crystal & symmetry & method & remark & result \\
\hline
Y3InN & Pm-3m & PET-OMat-S (machine-learned potential) & - & volume of the conventional unit cell 111.9 Å³; number of atoms in the cell 5 \\
half-Heusler LiCdP & - & RPBE & - & unit cell volume 238.1 Å³; number of formula units Z 4 \\
Co₂C & Pnnm, #58 & SevenNet-0 (machine-learned potential) & - & volume of the conventional unit cell 54.85 Å³; number of atoms in the cell 6; volume per atom 9.141 Å³ \\
HgCl₂ & Pnma, #62 & PBE0 & it relaxed far from the starting structure & unit cell volume 390.1 Å³; number of formula units Z 4 \\
BAl3P3As & Pmm2 & GFN1-xTB (tight binding) & - & volume of the conventional unit cell (Z = 1) 152.0 Å³ \\
CeNiGa & P-62m & r2SCAN & - & volume of the conventional unit cell 161.5 Å³; number of formula units Z 3 \\
CoNi₇ & Fm-3m, #225 & PBEsol & - & unit-cell volume (Z = 4) 331.8 Å³; volume per atom 10.37 Å³ \\
ZrTi₄N₅ & I4/m, #87 & PBEsol & - & unit-cell volume 197.0 Å³; number of formula units Z 2 \\
Ta₇Si & C2/m, #12 & r2SCAN & - & volume of the conventional unit cell (Z = 4) 560.6 Å³; volume per atom 17.52 Å³ \\
Cd₂SSe & P3m1, #156 & LDA & - & cell volume 103.8 Å³; number of formula units Z 1 \\
CaAlBS₄ & I-4, #82 & r2SCAN & - & conventional cell volume (Z = 2) 275.1 Å³ \\
B6As & Pmna & r²SCAN+rVV10 & - & cell volume (Z = 4) 265.7 Å³; volume per atom 9.490 Å³ \\
BaAl₂ZrO₆ & P-3m1, #164 & TM & - & cell volume 127.7 Å³; number of atoms in the cell 10 \\
Tl₄TiSe₄ & P2₁/c, #14 & r²SCAN+rVV10 & - & cell volume V (36 atoms) 1090 Å³; volume per atom 30.27 Å³ \\
SrYMg4Pt2 & Amm2 & r2SCAN & - & unit cell volume (Z = 2) 368.5 Å³; volume per atom 23.03 Å³ \\
WHfSi & I4mm, #107 & MACE-MPA-0 (machine-learned potential) & - & unit cell volume (6 atoms) 98.81 Å³ \\